First-principles data

Crystal & Space group & System & Theory & Remark & Result \\
\hline
Ba₂MgSeO₆ & Fm3̄m & - & PBEsol & - & G_Hill 80.04 GPa; Young's modulus (Voigt–Reuss–Hill average) 198.8 GPa; C11 201.1 GPa; C12 91.99 GPa; C44 103.5 GPa \\
ordered In₀.₅Ga₀.₅Te & Pbca & - & the study of doping limits (r2SCAN+rVV10, against HSE06's band edges) & - & E_pin(p-type) − E_VBM -0.87 eV; E_CBM − E_pin for n-type doping -0.13 eV \\
CaHCl₂ & C2/m & - & r2SCAN+rVV10 & - & mean Ca Bader volume 13.2 Å³; mean H Bader volume 7.3 Å³; mean Cl Bader volume 34.5 Å³ \\
ordered Cd₀.₆₂₅Zn₀.₃₇₅S & P3m1 & silver on the cadmium site (site 2 of 5), 1 in 15 & MS-PBEl & doubtful: it includes the strain energy of another functional's geometry & energy of substitution 1.99 eV \\
ReGaSi & P4/nmm & - & r2SCAN & - & shear modulus 171 GPa; modulus of elasticity 408 GPa \\
TaPd & Pmma & - & r2SCAN & - & wavenumber of the lowest-lying optical phonon at the Brillouin zone centre (negative if imaginary) 19.85 cm⁻¹ \\
Fm-3m HfN(100) on Pmn21 AgCd2GaS4(100) & - & - & r2SCAN+rVV10 & this method failed a lab check: work of separation & interfacial work of separation 1.47 J/m² \\
AlCrO₄ & Cmmm & - & r2SCAN+U & - & elastic stiffness C11 534 GPa; elastic stiffness C12 23.7 GPa; elastic stiffness C13 107 GPa; elastic stiffness C22 415 GPa; elastic stiffness C23 159 GPa; elastic stiffness C33 476 GPa \\